First-principles data

| Formula | Space group | Method | Result |
|---|---|---|---|
| ordered Cd0.875Zn0.125Te | F-43m, no. 216 | r²SCAN+rVV10 | vibrational entropy at 50 K 20.4 J/(mol K); vibrational entropy at 100 K 43.8 J/(mol K); vibrational entropy at 200 K 74.6 J/(mol K); vibrational entropy at 298 K 93.8 J/(mol K); vibrational entropy at 600 K 128.2 J/(mol K); vibrational entropy at 1000 K 153.4 J/(mol K) |
| Ag2La2Pt15 | R-3m, no. 166 | r²SCAN | E_hull 24 meV per atom; E_coh 5.72 eV per atom; N(EF) 0.69 per eV per atom; band value of the electronic specific heat coefficient 31.0 mJ/(mol K²); mass density 16.93 g/cc; formation energy per atom including spin-orbit coupling -0.497 eV per atom |
| AtS4Ta | P-1, no. 2 | r²SCAN+rVV10 | E_hull 46 meV per atom; N(EF) 0.03 per eV per atom; band value of the electronic specific heat coefficient 0.48 mJ/(mol K²); mass density 5.49 g/cc; formation energy per atom including spin-orbit coupling -0.584 eV per atom |
| A15 GeMo3 | - | r²SCAN | vibrational entropy at 50 K 5.2 J/(mol K); vibrational entropy at 100 K 28.8 J/(mol K); vibrational entropy at 200 K 78.0 J/(mol K); vibrational entropy at 298 K 113.2 J/(mol K); vibrational entropy at 600 K 180.4 J/(mol K); vibrational entropy at 1000 K 230.4 J/(mol K) |
| Ho3In5 | Cmcm, no. 63 | r²SCAN | E_hull 0.0 meV per atom; N(EF) 0.45 per eV per atom; band value of the electronic specific heat coefficient 8.40 mJ/(mol K²); mass density 8.79 g/cc |
| Sc7Pd2Se2 | Imm2 | r²SCAN | E_hull 10 meV per atom; E_coh 4.79 eV per atom; N(EF) 0.83 per eV per atom; band value of the electronic specific heat coefficient 21.6 mJ/(mol K²); mass density 5.00 g/cc |
| C3Cr4Si3Ti2 | C2/c, no. 15 | r²SCAN | E_hull 86 meV per atom; E_coh 5.40 eV per atom; N(EF) 0.46 per eV per atom; band value of the electronic specific heat coefficient 13.2 mJ/(mol K²); mass density 5.25 g/cc |
| Mg2Ni2Sn | C2/c, no. 15 | r²SCAN | E_hull 59 meV per atom; E_coh 3.38 eV per atom; N(EF) 0.49 per eV per atom; band value of the electronic specific heat coefficient 5.75 mJ/(mol K²); mass density 5.69 g/cc; formation energy per atom including spin-orbit coupling -0.178 eV per atom |
| Sr2Ni4InSn3 | P-4m2 | r²SCAN | E_hull 36 meV per atom; E_coh 3.82 eV per atom; N(EF) 0.64 per eV per atom; band value of the electronic specific heat coefficient 15.1 mJ/(mol K²); mass density 7.05 g/cc; formation energy per atom including spin-orbit coupling -0.381 eV per atom |
| HfTaNbC2 | Imm2 | PBEsol+DMFT | electronic specific heat coefficient 3.485 mJ/(mol K²) |
| PtTe3Y4 | Cmmm, no. 65 | r²SCAN+rVV10 | E_hull 46 meV per atom; E_coh 5.39 eV per atom; N(EF) 0.53 per eV per atom; band value of the electronic specific heat coefficient 10.08 mJ/(mol K²); mass density 6.85 g/cc; formation energy per atom including spin-orbit coupling -1.506 eV per atom |
| In3Pd2Sc3 | P-62m, no. 189 | PBEsol+DMFT | electronic specific heat coefficient 11.048 mJ/(mol K²) |
| TiIr7 | Fm-3m | r²SCAN | E_hull 0.0 meV per atom; E_coh 7.23 eV per atom; N(EF) 0.57 per eV per atom; band value of the electronic specific heat coefficient 10.80 mJ/(mol K²); mass density 20.31 g/cc; formation energy per atom including spin-orbit coupling -0.406 eV per atom |
| CdF8Hg2Tl | Pmmm, no. 47 | r²SCAN | E_hull 33 meV per atom; E_coh 2.83 eV per atom; N(EF) 0.09 per eV per atom; band value of the electronic specific heat coefficient 2.5 mJ/(mol K²); mass density 8.46 g/cc; formation energy per atom including spin-orbit coupling -1.876 eV per atom |
| Y3AlO6 | Cmc21 | r²SCAN, harmonic | vibrational entropy S_vib at 298 K (r2SCAN) 181 J/(mol K); ω_max(Γ) (r2SCAN, no LO-TO splitting) 757 cm-1; r2SCAN most negative phonon frequency (0 if no imaginary modes) 0 cm-1; minimum optical phonon frequency at q = 0 (r2SCAN, imaginary given as negative) 100 cm-1; r²SCAN mean phonon frequency 366 cm-1; zero-point energy (r2SCAN) 68.0 meV per atom |
| Zr2WPd | P4/mmm | r²SCAN | E_hull 100 meV per atom; E_coh 6.17 eV per atom; N(EF) 0.62 per eV per atom; band value of the electronic specific heat coefficient 5.84 mJ/(mol K²); mass density 10.53 g/cc; formation energy per atom including spin-orbit coupling -0.291 eV per atom |